TaRu2Al6 in Fmmm | PBEsol+DMFT | largest local d moment surviving at long times in the paramagnet 0.093 μ_B | maximum equal-time d-shell moment 1.418 μ_B | QP mass enhancement 1.040